DFT results

* RbLiSnBr<sub>3</sub>Cl<sub>3</sub> (P1, No. 1): HSE06 energy of mixing from RbLiSnCl6 and RbLiSnBr6 in the P312 structure 0.612 meV/atom